Calculated properties

Calculations on tetragonal Sc₂MgCrC (P4/mmm) with DFT-r2SCAN yield an interband imaginary permittivity ε″ at 3 eV of 11 and an interband imaginary permittivity ε″ at 5 eV of 6.9.
Calculations on monoclinic KCuScS₃ (P2₁/m) with DFT-r2SCAN yield an interband imaginary permittivity ε″ at 0.5 eV of 9.8, an interband imaginary permittivity ε″ at 0.75 eV of 3.6, an interband imaginary permittivity ε″ at 1 eV of 1.4, an interband imaginary permittivity ε″ at 1.25 eV of 1.7, an interband imaginary permittivity ε″ at 1.5 eV of 1.9 and an interband imaginary permittivity ε″ at 2 eV of 1.9.
With DFT-r2SCAN, we obtain for Sr2PdGa3Sn4 (P-4m2) an interband imaginary permittivity ε″ at 0.5 eV of 66, an interband imaginary permittivity ε″ at 0.75 eV of 38, an interband imaginary permittivity ε″ at 1 eV of 31, an interband imaginary permittivity ε″ at 1.25 eV of 21, an interband imaginary permittivity ε″ at 1.5 eV of 21 and an interband imaginary permittivity ε″ at 2 eV of 22.
Calculations on rhombohedral K₄Y₃ThS₈ (R3̄m) with r²SCAN+rVV10 yield an interband imaginary permittivity ε″ at 3 eV of 0.23 and an interband imaginary permittivity ε″ at 5 eV of 4.0.
With r²SCAN+U, we obtain for cubic Ba₂FeSnO₆ (Fm3̄m) an interband imaginary permittivity ε″ at 3 eV of 2.4 and an interband imaginary permittivity ε″ at 5 eV of 1.3.
Calculations on tetragonal MnRh₂Ga₃ (P4/mmm) with DFT-r2SCAN yield an interband imaginary permittivity ε″ at 3 eV of 13 and an interband imaginary permittivity ε″ at 5 eV of 7.3.
Calculations on monoclinic Ba₂AuIn₂ (C2/m) with DFT-r2SCAN yield an interband imaginary permittivity ε″ at 3 eV of 10 and an interband imaginary permittivity ε″ at 5 eV of 4.3.
Calculations on orthorhombic Mg₅Ni (Pmma) with DFT-r2SCAN yield an interband imaginary permittivity ε″ at 3 eV of 5.7 and an interband imaginary permittivity ε″ at 5 eV of 1.4.
With DFT-r2SCAN, we obtain for hexagonal MgCu₃ (P6₃/mmc) an interband imaginary permittivity ε″ at 0.5 eV of 35, an interband imaginary permittivity ε″ at 0.75 eV of 24, an interband imaginary permittivity ε″ at 1 eV of 39, an interband imaginary permittivity ε″ at 1.25 eV of 26, an interband imaginary permittivity ε″ at 1.5 eV of 11 and an interband imaginary permittivity ε″ at 2 eV of 6.0.
With DFT-r2SCAN, we obtain for Ca2PdAu (Fm-3m) an interband imaginary permittivity ε″ at 0.5 eV of 11, an interband imaginary permittivity ε″ at 0.75 eV of 9.1, an interband imaginary permittivity ε″ at 1 eV of 12, an interband imaginary permittivity ε″ at 1.25 eV of 18, an interband imaginary permittivity ε″ at 1.5 eV of 31 and an interband imaginary permittivity ε″ at 2 eV of 9.0.
With DFT-r2SCAN, we obtain for tetragonal ScZr₂As₂ (P4/mbm) an interband imaginary permittivity ε″ at 0.5 eV of 31, an interband imaginary permittivity ε″ at 0.75 eV of 36, an interband imaginary permittivity ε″ at 1 eV of 34, an interband imaginary permittivity ε″ at 1.25 eV of 27, an interband imaginary permittivity ε″ at 1.5 eV of 23 and an interband imaginary permittivity ε″ at 2 eV of 17.
With DFT-r2SCAN, we obtain for Sr2Pd4Bi3As (P-4m2) an interband imaginary permittivity ε″ at 3 eV of 7.3 and an interband imaginary permittivity ε″ at 5 eV of 7.3.
With DFT-r2SCAN, we obtain for cubic Sc₆In₂B (Fm3̄m) an interband imaginary permittivity ε″ at 3 eV of 13 and an interband imaginary permittivity ε″ at 5 eV of 11.
Calculations on CuPt-ordered In₂SbAs with r²SCAN+rVV10 yield an interband imaginary permittivity ε″ at 3 eV of 11 and an interband imaginary permittivity ε″ at 5 eV of 8.2.
With DFT-r2SCAN, we obtain for MnFe2Co3 (P4/mmm) an interband imaginary permittivity ε″ at 3 eV of 20 and an interband imaginary permittivity ε″ at 5 eV of 5.6.
Calculations on Rh3Pd2 (R-3m) with DFT-r2SCAN yield an interband imaginary permittivity ε″ at 3 eV of 14 and an interband imaginary permittivity ε″ at 5 eV of 3.8.
Calculations on La2AuGa7 (P4mm) with DFT-r2SCAN yield an interband imaginary permittivity ε″ at 0.5 eV of 84, an interband imaginary permittivity ε″ at 0.75 eV of 60, an interband imaginary permittivity ε″ at 1 eV of 49, an interband imaginary permittivity ε″ at 1.25 eV of 36, an interband imaginary permittivity ε″ at 1.5 eV of 33 and an interband imaginary permittivity ε″ at 2 eV of 26.
Calculations on rhombohedral RhTi₃S₆ (R3̄) with DFT-r2SCAN yield an interband imaginary permittivity ε″ at 3 eV of 9.5 and an interband imaginary permittivity ε″ at 5 eV of 8.6.
Calculations on tetragonal SrPdZnSi₂ (I4̄m2) with DFT-r2SCAN yield an interband imaginary permittivity ε″ at 3 eV of 17 and an interband imaginary permittivity ε″ at 5 eV of 6.5.
Calculations on YAuAl (Pnma) with DFT-r2SCAN yield an interband imaginary permittivity ε″ at 0.5 eV of 46, an interband imaginary permittivity ε″ at 0.75 eV of 35, an interband imaginary permittivity ε″ at 1 eV of 33, an interband imaginary permittivity ε″ at 1.25 eV of 27, an interband imaginary permittivity ε″ at 1.5 eV of 21 and an interband imaginary permittivity ε″ at 2 eV of 16.
With DFT-r2SCAN, we obtain for tetragonal Sr₂PtAg₃Sn₄ (P4̄m2) an interband imaginary permittivity ε″ at 0.5 eV of 63, an interband imaginary permittivity ε″ at 0.75 eV of 37, an interband imaginary permittivity ε″ at 1 eV of 36, an interband imaginary permittivity ε″ at 1.25 eV of 17, an interband imaginary permittivity ε″ at 1.5 eV of 12 and an interband imaginary permittivity ε″ at 2 eV of 8.2.
With DFT-r2SCAN, we obtain for hexagonal CaPtAs (P6̄m2) an interband imaginary permittivity ε″ at 3 eV of 5.7 and an interband imaginary permittivity ε″ at 5 eV of 6.6.
Calculations on TmBi (Fm-3m) with r²SCAN+rVV10 yield an interband imaginary permittivity ε″ at 3 eV of 13 and an interband imaginary permittivity ε″ at 5 eV of 11.
With DFT-r2SCAN, we obtain for NbPt8Al2 (C2/m) an interband imaginary permittivity ε″ at 3 eV of 21 and an interband imaginary permittivity ε″ at 5 eV of 7.2.